First-principles data

| Formula | Space group | Method | Remark | Result |
|---|---|---|---|---|
| ordered Sn0.25Si0.75O2 | P-4m2 | PBEsol | - | unit cell volume (12 atoms) 233.9 Å³; volume per atom 19.49 Å³ |
| C10H8I3N2Sb | P-1 | r2SCAN+rVV10 | - | unit cell volume 721.9 Å³; number of atoms in the cell 48; volume per atom 15.04 Å³ |
| TiBe6 | I4/mmm | r2SCAN | - | volume of the unit cell 128.8 Å³; number of atoms in the cell 14 |
| Mg2WMoN4 | P-6m2 | SCAN+rVV10 | - | unit cell volume 76.55 Å³; number of atoms in the cell 8; volume per atom 9.569 Å³ |
| NbMo2 | Cmcm | HSE06 | - | unit cell volume 193.4 Å³; number of atoms in the cell 12 |
| MnZnTe2 | R3m | PET-OMat-S (machine-learned potential) | not the ground state | volume of the conventional unit cell (hexagonal axes, Z = 3) 370.3 Å³ |
| Cs2NiF6 | Fm-3m | PBEsol | - | volume of the unit cell (Z = 4) 691.8 Å³ |
| Ti2VW | F-43m | r2SCAN | - | volume of the conventional unit cell (16 atoms) 251.8 Å³ |
| hcp Nb | - | RPBE | - | volume of the conventional unit cell (2 atoms) 37.76 Å³ |
| Fe2Ni | C2/m | r2SCAN | - | cell volume V (Z = 2) 69.38 Å³ |
| Rh4Ni | I4/m | PBEsol | - | unit cell volume (10 atoms) 129.4 Å³ |
| VTaNb2C4 | I-4m2 | r2SCAN | - | unit cell volume 171.6 Å³; number of atoms in the cell 16 |
| EuNiSi3 | I4mm | PBE | - | unit cell volume 164.7 Å³; number of formula units Z 2; volume per atom 16.47 Å³ |
| RbSr3Cu11FeO16 | Cm | HSE06 | - | unit-cell volume 907.5 Å³; number of formula units Z 2; volume per atom 14.18 Å³ |
| Li2HfCl4F2 | I4/mmm | r2SCAN+rVV10 | - | volume of the unit cell 391.5 Å³; number of formula units Z 2 |
| Mg3SnTe4 | P-3m1 | r2SCAN | - | cell volume V (Z = 1) 224.9 Å³ |
| ZnO | P4/nmm | PBE+D3(BJ) | - | cell volume (4 atoms) 53.79 Å³ |
| Co4Pt3Pd | Pmmm | PBEsol | - | unit cell volume (Z = 1) 102.8 Å³ |
| Sr2CuO2Cl | R-3m | r2SCAN | - | unit cell volume (hexagonal axes) 382.8 Å³; number of atoms in the cell 18 |
| ZnTe | - | SevenNet-l3i5 (machine-learned potential) | - | volume of the unit cell (8 atoms) 236.7 Å³ |
| AgCu | P4/nmm | PET-OMAD-S (machine-learned potential) | - | unit-cell volume (4 atoms) 56.06 Å³ |
| Ba5Sb2OSe | P4/mmm | r2SCAN | - | unit cell volume 336.1 Å³; number of atoms in the cell 9 |
| La4GeAsSe2 | P2/m | SevenNet-0 (machine-learned potential) | - | unit cell volume 237.0 Å³; number of formula units Z 1 |
| TiN | - | PBE | - | cell volume V 76.88 Å³; number of formula units Z 4 |
| Sr2CdCu | R3m | r2SCAN | - | unit-cell volume (hexagonal axes, Z = 3) 430.0 Å³ |
| TaNbWMo | I4/mmm | HSE12s | - | volume of the conventional unit cell 264.5 Å³; number of formula units Z 4 |
| cadmoselite (CdSe) | - | GAM | - | conventional cell volume 126.1 Å³; number of atoms in the cell 4; volume per atom 31.54 Å³ |
| Ti3SnB | Pm-3m | r2SCAN+rVV10 | - | conventional cell volume (Z = 1) 79.10 Å³; volume per atom 15.82 Å³ |
| La2Si2O7 | C2/m | r2SCAN | - | unit cell volume 323.4 Å³; number of formula units Z 2 |
| rock salt NbC | - | PBEsol | - | unit cell volume (8 atoms) 88.11 Å³ |
| ZrIn2Ga | I4/mmm | PBEsol | - | volume of the unit cell (8 atoms) 160.5 Å³ |
| AuCu3Zn4 | P4/mmm | SG4 | - | conventional cell volume 105.4 Å³; number of atoms in the cell 8 |